Calculations on orthorhombic InGaN2(100) [wurtzite (11-20)] with an orthorhombic BaTiO3(100) overlayer with r²SCAN+rVV10 with HSE06 band edges yield a valence band offset E_v(BaTiO3) − E_v(InGaN2) of -1.40 eV and a conduction band offset E_c(BaTiO3) − E_c(InGaN2) of 0.52 eV.

Calculations on ordered SrRh2Sb0.5As1.5 (P-4m2, no. 115) with r2SCAN meta-GGA yield a Bader volume averaged over Sr sites of 17.6 Å³, a Bader volume averaged over Rh sites of 20.1 Å³, a Bader volume averaged over Sb sites of 21.0 Å³ and a Bader volume averaged over As sites of 19.7 Å³.

Calculations on Sc 2p in In1 Ru1 Sc2 (P4/mmm, no. 123) (reference: scandium, in space group 194) with r2SCAN meta-GGA yield a BE relative to E_F of 398.55 eV, a XPS chemical shift of 0.25 eV, an initial-state core-level shift of -0.17 eV and a final-state contribution to the CLS of 0.43 eV.

With r2SCAN meta-GGA, we obtain for Ga1 Hf1 Pd2 (P6_3/mmc, no. 194) an average interband ε₂ between 800 and 2500 nm of 21.

With HSE06 hybrid DFT, we obtain for C10H22CoN4O16P4 (P-1, no. 2) a calculated minimum direct energy gap of 5.09 eV.

Calculations on Ba4 O9 Sb2 (P6_3/m, no. 176) with r2SCAN meta-GGA yield a valence-band hole effective mass within the ab plane of 3.1 m_0.

With HSE06 hybrid DFT, we obtain for Br6 In1 K2 Ti1 (P-1, no. 2) a calculated energy gap of 2.3 eV.

With r2SCAN meta-GGA, we obtain for Lu3PtAl3Si2 (P-62m) an Al–Si nearest-neighbor distance of 2.63 Å, a Pt–Al nearest-neighbor distance of 2.63 Å and a Lu–Pt nearest-neighbor distance of 2.83 Å.

With DFT (PBEsol), we obtain for Sc3Ti3Ru2Al4 (I4/mmm) a lowest Γ-point phonon frequency excluding acoustic modes (imaginary reported as negative) of 125.0 cm^-1.

With r2SCAN meta-GGA, we obtain for a neutral Br-site vacancy (4-fold site) in Br6 Na1 Rb2 Sc1 (I4/m, no. 87) (30-atom cell, μ_i = μ_i(pure element)) a ΔE_f of 3.9 eV.

With r2SCAN meta-GGA, we obtain for Ge1 Hf1 (P6_3/mmc, no. 194) an average interband ε₂ between 800 and 2500 nm of 33.

Calculations on O6 P2 Sn1 (R-3, no. 148) (temperature: 300, grain: 20) with Boltzmann equation in r²SCAN yield a directionally averaged lattice thermal conductivity κ_L at room temperature from the r2SCAN phonon BTE of 14.73 W/(m K), a minimum over directions of the lattice thermal conductivity κ_l at room temperature from r2SCAN Boltzmann transport of 14.65 W/(m K), a κ_L anisotropy (max/min) at room temperature from the r²SCAN phonon BTE of 1.02, an average phonon linewidth-to-frequency ratio at room temperature from the Boltzmann transport equation with r2SCAN of 1.28 %, a Wigner coherence term as a fraction of the total lattice thermal conductivity at room temperature (r2SCAN, Boltzmann transport) of 1.31 % and a direction-averaged κ_L (r2SCAN, 300 K, 20 nm grains) of 4.5 W/(m K).